Q: What does DFT-r2SCAN give for Al3 Fe2 Zn1 (space group P4/mmm, No. 123)?
A: The cell volume per atom is 12.8 Å3/atom.